At the DFT (PBEsol) level, Cu3TiS2Te2 [Cmm2] shows a volume of 21.6 Å³/atom.
According to r²SCAN with HSE06 band edges, P_{Ga} in Ga5P3Se3 [Pmm2] (site 1a at 0 0 0, in the growth that favours it most) (remark: further charges may be stable) has a formation energy (EF = Eg/2) of 2.08 eV.
At the rVV10 level, InSbS3 [Cmc21] (+2.4% uniaxial strain along [010]) shows a softest optical mode frequency at q = 0 (negative if unstable) of 21.59 cm^-1.
At the HSE06 hybrid DFT level, GeSi2C3 [Cm] (+2% biaxial strain in the (001) plane, other dimensions held) shows a calculated lowest direct bandgap of 2.524 eV.
At the r²SCAN+rVV10 with HSE06 band edges level, interstitial Hg in Hg4BeSe5 [I-4] (in the growth that favours it most) (remark: further charges may be stable) shows a formation energy (EF = Eg/2) of 0.98 eV.
According to r²SCAN+U+rVV10, MnCr2O8 [P-3] (at 600 K) has a size of cubic forces relative to harmonic forces in per cent for classical thermal motion of 22, a four-phonon percentage of the total scattering rate of heat-carrying phonons of 20 and a coherences' conductivity κC as a percentage of total lattice thermal conductivity of 17.
According to PBEsol0, LiZn2ScSe4 [I-42m] (at 1 GPa) has a softest optical mode frequency at q = 0 (negative if unstable) of 66.15 cm^-1.
According to r²SCAN+rVV10, C14H11BrClNO [P-1] has an E_form of -0.08 eV per atom.
At the r²SCAN+rVV10 level, PtRhS4 [C2/m] shows an exfoliation energy (E_exf) of 47.6 meV Å⁻², an energy cost per atom of exfoliating a layer of 172 meV/atom, a monolayer DOS at EF of 0.77 per eV per atom and a work function of the layer of 6.40 eV.
According to r²SCAN+rVV10, Ag2HfTe3 [P21/m] has an elastic constant C11 of 31.2 GPa, an elastic constant C12 of 14.6 GPa, an elastic constant C13 of 13.4 GPa, an elastic constant C22 of 79.9 GPa, an elastic constant C23 of 18.2 GPa and an elastic constant C33 of 50.6 GPa.
According to r2SCAN meta-GGA, Ti4CO [I41md] has a reflectance at a wavelength of 450 nm of 46 %, a reflectance at a wavelength of 550 nm of 50 %, a reflectance at a wavelength of 633 nm of 51 % and a reflectance at a wavelength of 650 nm of 50 %.
According to r2SCAN meta-GGA, RbIF4 [C2/c] has a conduction-band density-of-states effective mass of 2.5 m0, a CB effective density of states at room temperature of 9.7e+19 per cm³, a splitting between the lowest and second-lowest conduction bands of 0.11 eV, an effective hole mass of 5.1 m0, a hole DOS effective mass of 12 m0 and a 300 K effective density of valence-band states NV of 1.1e+21 per cm³.